Calculated properties

r2SCAN meta-GGA run on NaAlS2 in P-3m1, No. 164 finished: cell volume = 71.38 Å³, number of atoms in the cell = 4
Tersoff (force field) run on Ge3Si13 in Cm, No. 8 finished: cell volume = 655.6 Å³, number of atoms in the cell = 32
r2SCAN meta-GGA run on Hf2ZrC2 in R-3m, No. 166 finished: cell volume (hexagonal axes) = 228.0 Å³, number of atoms in the cell = 15
r2SCAN+U run on clinopyroxene CaMnSi2O6 finished: cell volume = 462.8 Å³, number of formula units Z = 4, volume per atom = 11.57 Å³
r2SCAN meta-GGA run on Mg2Pd2Pt4B in I4/mmm finished: cell volume (Z = 2) = 263.0 Å³, volume per atom = 14.61 Å³
r2SCAN meta-GGA run on cubic cesium tribromogermanate in Pm-3m, No. 221 finished: cell volume = 171.5 Å³, number of atoms in the cell = 5, volume per atom = 34.30 Å³
GFN1-xTB (tight binding) run on Ga4AlN5 in R3m, No. 160 finished: cell volume (hexagonal axes) = 384.1 Å³, number of atoms in the cell = 30
GGA-PBEsol run on Cd2Hg8S8TeSe in Pm, No. 6 finished: cell volume (20 atoms) = 530.8 Å³
HSE06 hybrid DFT run on zinc orthosilicate phase II finished: cell volume (28 atoms) = 319.8 Å³, volume per atom = 11.42 Å³
r2SCAN meta-GGA run on GdZr2Ni2RuSb3 in P3m1, No. 156 finished: cell volume (Z = 1) = 184.8 Å³
CHGNet 0.3.0 (machine-learned potential) run on zinc-blende AlP in F-43m finished: cell volume (Z = 4) = 167.5 Å³
GGA-PBEsol run on CaPdCuP2 in I-4m2, No. 119 finished: cell volume = 156.6 Å³, number of formula units Z = 2, volume per atom = 15.66 Å³
HSE06+D3 run on Ti8RuCu2Te in C2/m, No. 12 finished: cell volume (Z = 2) = 360.2 Å³, volume per atom = 15.01 Å³
r2SCAN meta-GGA run on Hf2Al2NbN5 in R-3m, No. 166 finished: cell volume (hexagonal axes, Z = 3) = 306.5 Å³, volume per atom = 10.22 Å³
GGA-PBEsol run on HfIrSb in P4/nmm, No. 129 finished: cell volume = 130.1 Å³, number of formula units Z = 2
r2SCAN+rVV10 run on InAlWO6 in P321 finished: cell volume = 291.3 Å³, number of atoms in the cell = 27, volume per atom = 10.79 Å³